Simulation summary

Ba<sub>2</sub>Sb (Fm-3m, cubic)
functional: rev-vdW-DF2
unit cell volume (Z = 4): 546.9 Å³

MgTi (Cmme)
functional: r2SCAN
unit cell volume: 155.5 Å³
number of atoms in the cell: 8
volume per atom: 19.44 Å³